DFT results

non-crystalline GeTe (atomic ratio Ge:Te = 24:76) by r2SCAN+rVV10 (remark: a learned potential made the glass; this method failed its lab check; its conductivities tend to be low) => kAF (T = 600 K) 0.124 W m-1 K-1
TaMoC2 (P-6m2) by HSE06 => Debye characteristic temperature from elastic data 628.6 K
C13H13CuKN2O3S (P-1) by r2SCAN+rVV10 => linear pressure coefficient of Eg -36.6 meV/GPa, calculated band gap volume deformation potential 0.52 eV, calculated logarithmic volume derivative of the minimum direct bandgap 0.50 eV, B 14.3 GPa
Sb2SeS2, two-dimensional crystal, biaxial in-plane strain ε = -1.5% by PBEsol => directionally averaged hole effective mass (harmonic mean) 0.575 m_e, energy relative to the unstrained structure 1.892 meV/atom, average in-plane stress σ2D (+ tensile, − compressive) -0.485 N/m
Ta3Pd (Cmcm) by LDA => DOS within ~0.2 eV of EF 0.858 states/eV per atom
tetragonal LaBiOS2, V(O) by r2SCAN+rVV10 with HSE06 band edges (remark: further charges may be stable; The perfect crystal gains by a distortion that a defect or a carrier set off in another calculation, so it is probably unstable at 0 K, and these numbers are for the undistorted form) => E(2+/1+) - E_VBM 1.24 eV, E_CBM - E(2+/1+) 0.00 eV, E(1+/0) - E_VBM 1.24 eV, E_CBM - E(1+/0) 0.00 eV
EuInF6 (Fm-3m) by HSE06 => calculated bandgap 5.07 eV
BaSrCa2Zn2N4 (Amm2) by r²SCAN => CBM effective mass 0.39 m_e